| crystal | symmetry | theory | assured DOS mass m$_{d}$* for holes from HSE06 [m_0] |
|---|---|---|---|
| GaAlP$_{2}$ | No. 115 | HSE06 | 0.96 |